Computed values

compound & symmetry & method & average total dielectric constant (electronic + ionic) & average polar phonon energy [meV] & average phonon energy [meV] \\
\hline
scheelite-type zirconium germanate & - & DFT (r2SCAN) & 17.1 & 75 & 52 \\
BaGa2Se4 & Cccm, #66 & DFT (r2SCAN) & 9.1 & 23 & 18 \\
Cd3ZnTe4 & P-43m & DFT (r2SCAN) & 10.5 & 21 & 13 \\
SrSi2O5 & Cmce, #64 & DFT (r2SCAN) & 12.5 & 68 & 60 \\
Ga4SiO8 & C2/m, #12 & DFT (r2SCAN) & 10.4 & 80 & 54 \\